Calculated properties

According to r2SCAN meta-GGA, BiScWO6 [P3] has a V/N of 13.6 Å^3/atom.

According to DFT-LDA, BiCl₃ [P6₃/m, hexagonal] has an attenuation length at a wavelength of 30.4 nm from time-dependent DFT of 64.1 nm, an attenuation length at a wavelength of 58.4 nm from time-dependent DFT of 13.7 nm, a reflectivity at 30.4 nm (TDDFT) of 0.18 %, a reflectivity at 58.4 nm (TDDFT) of 6.6 % and a ratio of the absorption depth at 30.4 nm to that at 58.4 nm of 4.7.

According to PET-OMAD-S (machine-learned potential), NbTaMo₂ [Cmmm, orthorhombic] has a heat of formation of -0.08 eV per atom.

At the r²SCAN+rVV10 level, Y₄Cu₂O₉ [I-42m, tetragonal] (treated as non-magnetic) shows a mass per unit volume of 5.04 g/cm3 and a cohesive energy per atom of 6.15 eV per atom.